Compound & Space group & Functional & Maximum Pockels coefficient r$_{max}$ [pm/V] & Largest EO figure of merit n³r [pm/V] & Largest n³r divided by the dielectric constant along the field [pm/V] \\
\hline
Ba$_{5}$OSe$_{4}$ & No. 79 & r2SCAN and r2SCAN+rVV10 & 7.06 & 72.2 & 2.24 \\
ZnBeSe$_{2}$ & No. 31 & r²SCAN & 1.16 & 17.2 & 2.00 \\
SnGe3S4 & Pm & r2SCAN and r2SCAN+rVV10 & 3.74 & 146 & 6.91 \\
Al$_{2}$SnO$_{4}$ & No. 40 & r²SCAN & 4.23 & 28.4 & 2.22 \\
BaCaMgAs$_{2}$ & No. 36 & r2SCAN and r2SCAN+rVV10 & 3.65 & 82.4 & 4.65 \\
Ba$_{2}$(TeO$_{2}$)(TeO$_{3}$) & No. 6 & r²SCAN & 1.53 & 11.5 & 1.17 \\
GaAlSe$_{3}$ & No. 36 & r2SCAN and r2SCAN+rVV10 & 1.60 & 34.5 & 2.52 \\